Formula & Symmetry & Method & Result \\
\hline
orthorhombic Sc$_2$Cu$_2$Sn & Cmmm & r2SCAN+SOC & unit cell volume 181.5 Å³; number of formula units Z 2; volume per atom 18.15 Å³ \\
orthorhombic Pb$_3$SeTe$_2$ & Immm & SevenNet-0 (machine-learned potential) & volume of the conventional unit cell (12 atoms) 403.6 Å³ \\